Simulation summary

Calculations on Sc3BO6 (Cmc2_1) with HSE06 hybrid DFT yield a theoretical energy gap of 5.63 eV. Calculations on BaCaMg4Bi4 (P-3m1) with HSE06 hybrid DFT yield a theoretical energy gap of 1.07 eV. With r2SCAN meta-GGA, we obtain for RuIr2ZnGa2SnGe (Pnn2) a theoretical energy gap of 0.06 eV. Calculations on cubic cadmium peroxide with DD-r²SCANH yield a theoretical energy gap of 3.91 eV. With HSE06 hybrid DFT, we obtain for PdPt4Te8 (R-3m) a theoretical energy gap of 0.00 eV. Calculations on Sr2PuO5 (C2/c) with HSE06 hybrid DFT yield a theoretical energy gap of 2.78 eV. Calculations on ordered Rb0.5K0.5Se (P-62m) with HSE06 hybrid DFT yield a theoretical energy gap of 1.71 eV. With HSE06 hybrid DFT, we obtain for Y2Co2Si (C2/c) a theoretical energy gap of 0.00 eV. Calculations on IrGe (Pnma) (sheared by +3.6% between the [100] and [001] axes) with DFT (PBEsol) yield a theoretical energy gap of 0.00 eV. In experiments on unstrained IrGe (B13, MnP type, Pnma), the band gap is 0 eV (a metal, no gap). With r2SCAN meta-GGA, we obtain for Hf6FeRh5 (Cmmm) a theoretical energy gap of 0.00 eV. Calculations on Rb2KAsO4 (I-42m) with HSE06 hybrid DFT yield a theoretical energy gap of 4.78 eV. With HSE06 hybrid DFT, we obtain for InAg (P6_3/mmc) a theoretical energy gap of 0.00 eV. With HSE06 hybrid DFT, we obtain for Rb2CuNbTe4 (Fddd) a theoretical energy gap of 1.23 eV. With HISS, we obtain for ordered Sr3Si0.5Ge0.5O (Imm2) (at 2 gigapascals) a theoretical energy gap of 0.66 eV. Calculations on BiSbTe (Pnma) with HSE06 hybrid DFT yield a theoretical energy gap of 0.08 eV. Calculations on Ag5Se2Cl (C2/m) (+0.8% biaxial strain in the (001) plane) with vdW-DF-C09 yield a theoretical energy gap of 0.69 eV. With DFT (PBEsol), we obtain for CoNiAgAl3 (I4/mmm) a theoretical energy gap of 0.00 eV. Calculations on CaCuSn4 (Cmcm) with r2SCAN meta-GGA yield a theoretical energy gap of 0.00 eV. Calculations on ordered Mg0.5Zn0.5SnAs2 (I-4) with HSE06 hybrid DFT yield a theoretical energy gap of 0.98 eV. With HSE06 hybrid DFT, we obtain for Ba6PdAs2N (P2_1/c) a theoretical energy gap of 0.09 eV. With WC, we obtain for Pt16BiSb (C2/m) a theoretical energy gap of 0.00 eV. Calculations on YLuPSbO8 (I-4m2) with TASK yield a theoretical energy gap of 4.38 eV. Calculations on CuInSiTe3Se (P1) with HSE06 hybrid DFT yield a theoretical energy gap of 1.77 eV. Calculations on Ni2GeS4 (Fd-3m) with HSE06 hybrid DFT yield a theoretical energy gap of 0.00 eV.